DFT results

* TmCs<sub>3</sub>O<sub>3</sub> in No. 12: r2SCAN meta-GGA unit cell volume 741.7 Å³, number of atoms in the cell 28
* Ga<sub>3</sub>AlZn<sub>4</sub>Y<sub>2</sub> in No. 21: HSE06 hybrid DFT cell volume 366.5 Å³, number of formula units Z 2, volume per atom 18.32 Å³
* VAl<sub>2</sub>O<sub>5</sub> in No. 141: PBE+U unit cell volume (32 atoms) 368.3 Å³
* HgHo<sub>2</sub>O<sub>4</sub> in No. 12: r2SCAN meta-GGA unit-cell volume 217.4 Å³, number of formula units Z 2, volume per atom 15.53 Å³
* ZnHgS<sub>2</sub> in No. 160: Stillinger-Weber (force field) cell volume (hexagonal axes) 267.8 Å³, number of formula units Z 3, volume per atom 22.31 Å³
* Be<sub>4</sub>TeO<sub>7</sub> in No. 216: PET-OMat-S+D3(BJ) (machine-learned potential) unit cell volume 441.5 Å³, number of formula units Z 4
* Ba<sub>2</sub>As in No. 166: r2SCAN+rVV10 cell volume V (hexagonal axes, Z = 3) 454.0 Å³
* Na<sub>2</sub>Fr<sub>2</sub>TeSe in No. 74: DFT (PBEsol) conventional cell volume (24 atoms) 886.9 Å³
* BeK<sub>2</sub>RbCsAs<sub>2</sub> in No. 160: PET-MAD-S 1.6 (machine-learned potential) volume of the unit cell (hexagonal axes, 21 atoms) 791.2 Å³
* ThBaS<sub>3</sub> in No. 62: r2SCAN+rVV10 cell volume 542.6 Å³, number of formula units Z 4, volume per atom 27.13 Å³
* ScNiGeSi in Cmcm: r2SCAN meta-GGA unit cell volume 248.0 Å³, number of formula units Z 4, volume per atom 15.50 Å³
* LuNaS<sub>2</sub> in No. 166: HSEsol unit cell volume (hexagonal axes) 254.9 Å³, number of formula units Z 3
* B2 RuZr in No. 221: PET-OMAD-S (machine-learned potential) unit-cell volume 33.68 Å³, number of atoms in the cell 2
* C40 NbSi<sub>2</sub> in No. 180: PET-OMATPES (a learned potential that was trained on r2SCAN), at its own relaxed structure and not DFT's unit-cell volume (9 atoms) 131.8 Å³, volume per atom 14.64 Å³
* BiLaI<sub>2</sub>F in No. 164: r2SCAN meta-GGA volume of the unit cell 346.6 Å³, number of atoms in the cell 10
* Ca2NbO4 in I4/mmm: HSE06 hybrid DFT volume of the unit cell (Z = 2) 187.5 Å³
* PbFCl-type LaSF: r2SCAN meta-GGA volume of the conventional unit cell (Z = 2) 114.2 Å³
* CsScBiH in P3m1: SCAN0 cell volume V (4 atoms) 137.4 Å³
* GaInLa<sub>2</sub> in No. 225: SevenNet-0 (machine-learned potential) conventional cell volume (16 atoms) 465.5 Å³
* NbKrIBr<sub>4</sub> in No. 2: r2SCAN+rVV10 cell volume (14 atoms) 477.3 Å³, volume per atom 34.09 Å³
* HfSn2GeO8 in C2/m: DFT (PBEsol) unit cell volume 276.5 Å³, number of formula units Z 2
* GaPdPt<sub>2</sub> in No. 139: DFT (PBEsol) unit cell volume (8 atoms) 117.1 Å³
* wurtzite LiCl: r2SCAN meta-GGA unit cell volume (Z = 2) 81.02 Å³
* IrErP in No. 62: r2SCAN meta-GGA unit cell volume (12 atoms) 199.0 Å³, volume per atom 16.58 Å³
* Mo<sub>2</sub>ZrO<sub>8</sub> in No. 31: r2SCAN meta-GGA cell volume 398.9 Å³, number of atoms in the cell 22
* Ru<sub>3</sub>CoMn<sub>2</sub>Ca<sub>3</sub>P<sub>6</sub> in No. 22: MACE-MPA-0 (machine-learned potential) cell volume 929.2 Å³, number of atoms in the cell 60
* kotulskite (PdTe) in No. 194: DFT-LDA cell volume V (Z = 2) 83.83 Å³
* Cd<sub>4</sub>S<sub>3</sub>Se in No. 156: MACE-MPA-0 (machine-learned potential) cell volume V (16 atoms) 435.8 Å³
* GaScY<sub>2</sub>N<sub>4</sub> in No. 69: r2SCAN meta-GGA conventional cell volume 810.3 Å³, number of atoms in the cell 64
* TiHfSSe<sub>3</sub> in No. 6: rev-vdW-DF2 unit cell volume (6 atoms) 135.1 Å³, volume per atom 22.52 Å³
* SiSF<sub>2</sub> in No. 38: r2SCAN meta-GGA unit-cell volume (8 atoms) 151.0 Å³
* MnCoPd3Cu3 in P-4m2: DFT (PBE) volume of the unit cell (8 atoms) 108.7 Å³